Formula & Space group & Method & Volume of the conventional unit cell (18 atoms) [Å³] & Volume per atom [Å³] \\
\hline
VTa8 & I4/mmm & DFT-LDA & 303.0 & 16.83 \\